{"formula": "Cu₂ZnGeSe₄(101) (I4̄2m) on MgPSe₃(0001) (R3̄)", "xc": "r²SCAN+rVV10 with HSE06 band edges", "valence band offset ΔEv (positive if lower in MgPSe₃) [eV]": 0.94, "conduction band offset ΔEc (positive if lower in MgPSe₃) [eV]": -1.26}
{"formula": "Ra₂ScO₃Cl", "sg": "P4/nmm", "xc": "r²SCAN", "convex hull distance ΔE_hull [meV per atom]": 0.0, "energy of cohesion [eV per atom]": 5.59, "crystallographic density Dx [g/cm³]": 6.89, "SOC-corrected formation energy [eV per atom]": -3.190}
{"formula": "RbBa₂IrO₄", "sg": "I4/mmm", "xc": "r²SCAN", "valence-band hole effective mass within the ab plane [m_0]": 5.3, "mh* along c [m_0]": 6.7}
{"formula": "Mo4CrSi3", "sg": "I4/mcm", "case": "(101) surface, ending in Mo over Si", "xc": "r²SCAN", "scalar surface stress ½ Tr f (positive if tensile) [N/m]": 1.4}